Computed values

[the study of doping limits (r²SCAN+rVV10, against HSE06's band edges)] Ag2PdPt3S8 (space group P2/m): depth of the n-type pinning level below the bottom of the conduction band = -0.76 eV, p-type pinning energy relative to the VBM = 0.01 eV
[DFT-HSE06] OsBiSe (space group P21/c), (010) facet, 12.8 Å film: computed minimum direct band gap = 0.792 eV
[r²SCAN+rVV10] In2SbP (space group I-42d): hole effective mass in the ab plane = 0.42 m0, hole effective mass along the c axis = 0.30 m0
[DFT-r2SCAN] Zr2Ti5Co2Ni (space group P4/mbm): Ni 3d electron count per atom (filled states) = 8.8, centroid of the occupied Ni 3d PDOS (EF = 0) = -2.60 eV